Calculated properties

crystal	space group	functional	electronic dielectric constant with a scissor shift to the HSE06 band gap	static permittivity ε_s (HSE06-corrected band gap)
chalcopyrite AlCuS2	-	PBEsol, with the gap widened to HSE06's	5.7	7.5
Al4C2SeS	I-4	PBEsol, with the gap widened to HSE06's	6.2	10.4